Computed values

At the HSE06 level, an Y-for-Zr substitution next to an Y-for-Zr substitution (Y_Zr–Y_Zr) in monoclinic zirconium oxide (P2_1/c) (remark: the host may rearrange around Y_Zr–Y_Zr(+1)) shows a total magnetisation (charge state +1) of 1 Bohr magnetons.

According to r²SCAN+U, InVO(PO4) (P-1) has a closest P–O contact distance of 1.53 Å, a closest V–O contact distance of 1.95 Å and a closest In–O contact distance of 2.23 Å.